Simulation summary

| compound | symmetry | system | method | remark | result |
|---|---|---|---|---|---|
| Pb2C | I-4m2, no. 119 | - | HSE06 | doubtful | N(E) within ~0.2 eV of EF 0.403 states/eV per atom |
| Ta3Ti3Ge2Si | P-62m, no. 189 | - | r²SCAN+D3(BJ)+SOC | - | N(E) within ~0.2 eV of EF 0.734 states/eV per atom |
| VZnGa2 | P4/mmm, no. 123 | - | MS2 | - | N(E) within ~0.2 eV of EF 0.411 states/eV per atom; ⟨vF⟩ 5.229 10⁵ m/s; spin polarization around the Fermi energy 29.76 %; maximum atom-resolved spin moment 1.002 Bohr magnetons |
| Nb2Ni | I4/mcm | +2.4% biaxial strain in the (100) plane | LDA | - | N(E) within ~0.2 eV of EF 1.208 states/eV per atom |
| Nb2C | P-3m1 | +2.4% shear strain between [1-100] and [11-20] | PBEsol | - | N(E) within ~0.2 eV of EF 0.487 states/eV per atom; ⟨vF⟩ 2.918 10⁵ m/s; energy relative to the unstrained structure 3.341 meV/atom; shearing stress (τ) 3.262 GPa |
| In3AlN2As2 | Pmm2, no. 25 | - | HSEsol | - | N(E) within ~0.2 eV of EF 0.099 states/eV per atom |
| LiPdH | P4/mmm, no. 123 | - | r²SCAN | - | N(E) within ~0.2 eV of EF 0.137 states/eV per atom; Drude plasma energy ħω_p averaged over directions 5.870 eV; basal-plane Drude plasma energy ħω_p 6.068 eV; bare c-axis plasma frequency ωp,c 5.454 eV; product of resistivity and electron mean free path, averaged over directions 14.75 10⁻¹⁶ Ω m²; ρλ figure of merit for basal-plane transport 14.84 10⁻¹⁶ Ω m² |
| Mg2IrZn2 | C2/c, no. 15 | - | PBEsol | - | N(E) within ~0.2 eV of EF 0.375 states/eV per atom |
| Ti3AuAl2 | P4/mmm, no. 123 | (110) face, 6.0 Å film | HSE06 | - | N(E) within ~0.2 eV of EF 0.655 states/eV per atom |
| MoCoGe | P63/mmc, no. 194 | at 6 GPa | mBEEF | - | N(E) within ~0.2 eV of EF 1.021 states/eV per atom |
| yttrium hexaboride (YB6) | Pm-3m, no. 221 | - | AM05 | - | N(E) within ~0.2 eV of EF 0.121 states/eV per atom |
| zirconium monosulfide (ZrS) | P4/nmm, no. 129 | -0.8% biaxial strain in the (110) plane | TM | - | N(E) within ~0.2 eV of EF 0.661 states/eV per atom; energy relative to the unstrained structure 2.395 meV/atom; avg. in-plane stress (+ = tension) -2.769 GPa |
| Hf2Mo | I4/mmm | - | r²SCAN | - | N(E) within ~0.2 eV of EF 1.260 states/eV per atom; ⟨vF⟩ 3.612 10⁵ m/s |
| SrNi2As2 | I4/mmm, no. 139 | +3% biaxial strain in the (100) plane | OFR2 | - | N(E) within ~0.2 eV of EF 0.641 states/eV per atom; energy relative to the unstrained structure 12.96 meV/atom; avg. in-plane stress (+ = tension) 3.956 GPa |
| Co2NiAl5 | I4mm | +2.4% uniaxial strain along [100] | vdW-DF3-opt2 | - | N(E) within ~0.2 eV of EF 0.525 states/eV per atom; energy relative to the unstrained structure 1.525 meV/atom; uniaxial stress (tension positive) 1.906 GPa |
| MnSnS4 | P2/m, no. 10 | +1.5% shear strain between [010] and [001] | vdW-DF-C09 | - | N(E) within ~0.2 eV of EF 0.150 states/eV per atom; spin polarization around the Fermi energy -8.92 %; maximum atom-resolved spin moment 2.864 Bohr magnetons |
| Ni2In3 | P-3m1, no. 164 | +0.75% uniaxial strain along [11-20] | WC | - | N(E) within ~0.2 eV of EF 0.344 states/eV per atom |
| Ti2MoVN4 | P3m1, no. 156 | - | PBEsol | - | N(E) within ~0.2 eV of EF 0.543 states/eV per atom; spin polarization around the Fermi energy -11.94 %; Voigt–Reuss–Hill shear modulus 206.6 GPa; modulus of elasticity (Hill average) 509.4 GPa; elastic tensor component C11 555.4 GPa; elastic tensor component C12 179.0 GPa |
| W2Co3Al | Cmmm, no. 65 | on the lattice of Ti2Co3Al | PBEsol | - | N(E) within ~0.2 eV of EF 1.067 states/eV per atom; spin polarization around the Fermi energy -10.88 %; maximum atom-resolved spin moment 0.328 Bohr magnetons |
| TiPt6Pd | P4/mmm, no. 123 | -1% biaxial strain in the (001) plane | LAK | - | N(E) within ~0.2 eV of EF 0.830 states/eV per atom |
| NbW4PtAl2 | Pm, no. 6 | - | HSEsol+SOC | - | N(E) within ~0.2 eV of EF 0.419 states/eV per atom |
| PtNi2Al3 | P-3m1, no. 164 | (10-10) face, 3.6 Å film | HSE06 | doubtful | N(E) within ~0.2 eV of EF 0.425 states/eV per atom |
| Mn3Pd3Pt2Ni2 | P4mm, no. 99 | - | LDA | doubtful | N(E) within ~0.2 eV of EF 1.311 states/eV per atom |
| CoNiCu | I4mm, no. 107 | - | PBEsol | - | N(E) within ~0.2 eV of EF 0.871 states/eV per atom; ⟨vF⟩ 3.247 10⁵ m/s; spin polarization around the Fermi energy -63.73 %; Voigt–Reuss–Hill shear modulus 95.14 GPa; modulus of elasticity (Hill average) 247.6 GPa; elastic tensor component C11 371.4 GPa |
| zirconium(III) nitride (ZrN) | P-62m, no. 189 | - | r²SCAN | - | N(E) within ~0.2 eV of EF 0.652 states/eV per atom |
| HfPdCoSi2 | I-4m2, no. 119 | - | r²SCAN | - | N(E) within ~0.2 eV of EF 0.574 states/eV per atom; Drude plasma energy ħω_p averaged over directions 4.534 eV; basal-plane Drude plasma energy ħω_p 3.348 eV; bare c-axis plasma frequency ωp,c 6.265 eV; product of resistivity and electron mean free path, averaged over directions 13.13 10⁻¹⁶ Ω m²; ρλ figure of merit for basal-plane transport 21.23 10⁻¹⁶ Ω m² |
| Ba2Pt6Si | C2/m, no. 12 | - | HSE06 | - | N(E) within ~0.2 eV of EF 0.200 states/eV per atom |
| BaSrCuGe | R3m, no. 160 | - | HISS | - | N(E) within ~0.2 eV of EF 0.485 states/eV per atom; ⟨vF⟩ 3.268 10⁵ m/s |
| Ta4WC4 | I4/m, no. 87 | - | OFR2 | - | N(E) within ~0.2 eV of EF 0.252 states/eV per atom |
| Hf2NiAsP | P63/mmc, no. 194 | (10-10) face, 6.5 Å film | PBEsol | - | N(E) within ~0.2 eV of EF 0.361 states/eV per atom |
| ScHfTe4 | P2/m, no. 10 | two-dimensional structure, 1 layer | LDA (VWN) | - | N(E) within ~0.2 eV of EF 0.365 states/eV per atom |
| Mg2LaZn2 | I4/mmm, no. 139 | (100) face, 8.6 Å film | HSE06 | - | N(E) within ~0.2 eV of EF 0.619 states/eV per atom |